Simulation summary

Crystal	Space group	Method	Result
orthorhombic Cs4Cd2PbGe	Amm2, No. 38	DFT (r2SCAN)	Pb 6p orbital occupancy per atom 3.9; normalized first moment of the occupied Pb 6p projected density of states about the VBM -0.98 eV; Ge 4s orbital occupancy per atom 1.8; normalized first moment of the occupied Ge 4s projected density of states about the VBM -7.33 eV; Ge 4p orbital occupancy per atom 3.9; normalized first moment of the occupied Ge 4p projected density of states about the VBM -1.08 eV
Ba3InRu2O9	P63/mmc	DFT (r2SCAN)	Ru 4d orbital occupancy per atom 5.7; normalized first moment of the occupied Ru 4d projected density of states about the VBM -4.41 eV; O 2p orbital occupancy per atom 5.0; normalized first moment of the occupied O 2p projected density of states about the VBM -3.45 eV
triclinic Zr3(AsO4)4(O2)2	P-1, No. 2	DFT (r2SCAN)	Zr 4d orbital occupancy per atom 1.7; normalized first moment of the occupied Zr 4d projected density of states about the VBM -3.13 eV; As 4s orbital occupancy per atom 0.5; normalized first moment of the occupied As 4s projected density of states about the VBM -8.10 eV; As 4p orbital occupancy per atom 1.1; normalized first moment of the occupied As 4p projected density of states about the VBM -4.42 eV
tetragonal SrLa2PtO5	P4/mbm, No. 127	DFT (r2SCAN)	La 5d orbital occupancy per atom 1.2; normalized first moment of the occupied La 5d projected density of states about the VBM -3.45 eV; La 4f orbital occupancy per atom 0.3; normalized first moment of the occupied La 4f projected density of states about the VBM -2.39 eV; Pt 5d orbital occupancy per atom 8.2; normalized first moment of the occupied Pt 5d projected density of states about the VBM -2.62 eV
orthorhombic C17H14O3	Cmc21, No. 36	r2SCAN+rVV10	C 2p orbital occupancy per atom 2.7; normalized first moment of the occupied C 2p projected density of states about the VBM -4.89 eV; H 1s orbital occupancy per atom 0.7; normalized first moment of the occupied H 1s projected density of states about the VBM -5.29 eV; O 2p orbital occupancy per atom 4.5; normalized first moment of the occupied O 2p projected density of states about the VBM -3.81 eV
monoclinic Ca6CuIn3	P21/m, No. 11	DFT (r2SCAN)	Cu 3d orbital occupancy per atom 9.9; band center ε_3d − EF of occupied Cu states -2.71 eV; In 5s orbital occupancy per atom 1.5; band center ε_5s − EF of occupied In states -5.25 eV; In 5p orbital occupancy per atom 3.2; band center ε_5p − EF of occupied In states -1.42 eV
hexagonal K2Zn2BiAs	P-6m2, No. 187	r2SCAN+rVV10	Bi 6p orbital occupancy per atom 4.6; band center ε_6p − EF of occupied Bi states -2.26 eV; As 4s orbital occupancy per atom 1.8; band center ε_4s − EF of occupied As states -10.84 eV; As 4p orbital occupancy per atom 4.6; band center ε_4p − EF of occupied As states -2.44 eV
orthorhombic ordered PdIn0.5Ga2.5	Immm, No. 71	DFT (r2SCAN)	Pd 4d orbital occupancy per atom 9.2; band center ε_4d − EF of occupied Pd states -3.99 eV; In 5s orbital occupancy per atom 1.2; band center ε_5s − EF of occupied In states -5.02 eV; In 5p orbital occupancy per atom 1.6; band center ε_5p − EF of occupied In states -3.43 eV
tetragonal Rb2TcIBr5	I4mm, No. 107	r2SCAN+rVV10	Rb 4p orbital occupancy per atom 6.0; normalized first moment of the occupied Rb 4p projected density of states about the VBM -9.74 eV; Tc 4d orbital occupancy per atom 5.4; normalized first moment of the occupied Tc 4d projected density of states about the VBM -2.87 eV; I 5p orbital occupancy per atom 5.3; normalized first moment of the occupied I 5p projected density of states about the VBM -1.36 eV
Co6Sn4B	P63/mmc	DFT (r2SCAN)	B 2p orbital occupancy per atom 2.7; band center ε_2p − EF of occupied B states -4.69 eV
orthorhombic ZrGe3	Cmcm, No. 63	DFT (r2SCAN)	Zr 4d orbital occupancy per atom 3.2; band center ε_4d − EF of occupied Zr states -3.15 eV; Ge 4s orbital occupancy per atom 1.4; band center ε_4s − EF of occupied Ge states -9.16 eV; Ge 4p orbital occupancy per atom 2.7; band center ε_4p − EF of occupied Ge states -4.10 eV
RbPdVS4	I4/mcm	r2SCAN+rVV10	Rb 4p orbital occupancy per atom 6.0; normalized first moment of the occupied Rb 4p projected density of states about the VBM -10.02 eV; Pd 4d orbital occupancy per atom 8.8; normalized first moment of the occupied Pd 4d projected density of states about the VBM -2.42 eV; V 3d orbital occupancy per atom 3.8; normalized first moment of the occupied V 3d projected density of states about the VBM -2.56 eV